Computed values

According to r²SCAN, NiRuAl3 (Cmmm) has a unit cell volume of 262.0 Å³ and a number of formula units Z of 4. At the r²SCAN level, TlCl (Fm-3m) shows a unit cell volume (8 atoms) of 265.9 Å³.